Calculated properties

Within r2SCAN, DyCoSn$_{2}$ in #2 is found to have an averaged Dy self-IFC of 76 N/m, an averaged Co self-IFC of 121 N/m and an averaged Sn self-IFC of 130 N/m.

Within r2SCAN, CaB$_{4}$O$_{6}$F$_{2}$ in #2 is found to have an averaged Ca self-IFC of 117 N/m, an averaged B self-IFC of 623 N/m, an averaged O self-IFC of 466 N/m and an averaged F self-IFC of 175 N/m.

Within r2SCAN, L12 NbIr$_{3}$ is found to have an averaged Nb self-IFC of 198 N/m and an averaged Ir self-IFC of 247 N/m.

Within r2SCAN, Hf$_{3}$GeO$_{8}$ in #121 is found to have an averaged Hf self-IFC of 367 N/m, an averaged Ge self-IFC of 524 N/m and an averaged O self-IFC of 255 N/m.

Sn$_{4}$As$_{3}$ in #166 was studied in r2SCAN+rVV10, where its averaged Sn self-IFC equals 68 N/m and its averaged As self-IFC equals 81 N/m.

In$_{2}$Sn$_{3}$S$_{7}$ in #11 was studied in r2SCAN, where its averaged In self-IFC equals 120 N/m, its averaged Sn self-IFC equals 86 N/m and its averaged S self-IFC equals 98 N/m.

orthorhombic Tb$_{2}$TiO$_{5}$ was studied in r2SCAN, where its averaged Tb self-IFC equals 222 N/m, its averaged Ti self-IFC equals 493 N/m and its averaged O self-IFC equals 202 N/m.

AgTaO2F2 in P21/m was studied in r2SCAN, where its averaged Ag self-IFC equals 61 N/m, its averaged Ta self-IFC equals 646 N/m, its averaged O self-IFC equals 249 N/m and its averaged F self-IFC equals 133 N/m.

TlBiSe$_{2}$ (thallium bismuth diselenide) in #166 was studied in r2SCAN+rVV10, where its averaged Tl self-IFC equals 25 N/m, its averaged Bi self-IFC equals 72 N/m and its averaged Se self-IFC equals 63 N/m.

Ag$_{2}$CdGeTe$_{2}$Se$_{2}$ in #5 was studied in r2SCAN+rVV10, where its averaged Ag self-IFC equals 55 N/m, its averaged Cd self-IFC equals 70 N/m, its averaged Ge self-IFC equals 172 N/m, its averaged Te self-IFC equals 111 N/m and its averaged Se self-IFC equals 119 N/m.

Cs$_{3}$V$_{2}$Cl$_{9}$ in #194 was studied in r2SCAN+U+rVV10, where its averaged Cs self-IFC equals 29 N/m, its averaged V self-IFC equals 202 N/m and its averaged Cl self-IFC equals 72 N/m.

Within r2SCAN, ordered CaZr$_{0.5}$Ti$_{0.5}$O$_{3}$ in #14 is found to have an averaged Ca self-IFC of 119 N/m, an averaged Zr self-IFC of 362 N/m, an averaged Ti self-IFC of 310 N/m and an averaged O self-IFC of 179 N/m.

Within r2SCAN+rVV10, CuIn$_{2}$AsTe$_{2}$ in #119 is found to have an averaged Cu self-IFC of 67 N/m, an averaged In self-IFC of 120 N/m, an averaged As self-IFC of 145 N/m and an averaged Te self-IFC of 125 N/m.

Ba$_{3}$Sr$_{3}$NbO$_{8}$ in #166 was studied in r2SCAN, where its averaged Ba self-IFC equals 84 N/m, its averaged Sr self-IFC equals 98 N/m, its averaged Nb self-IFC equals 348 N/m and its averaged O self-IFC equals 105 N/m.

NiHfF$_{6}$ in #148 was studied in r2SCAN+U, where its averaged Ni self-IFC equals 235 N/m, its averaged Hf self-IFC equals 495 N/m and its averaged F self-IFC equals 137 N/m.

Au$_{4}$SnP$_{10}$ in #160 was studied in r2SCAN, where its averaged Au self-IFC equals 83 N/m, its averaged Sn self-IFC equals 102 N/m and its averaged P self-IFC equals 217 N/m.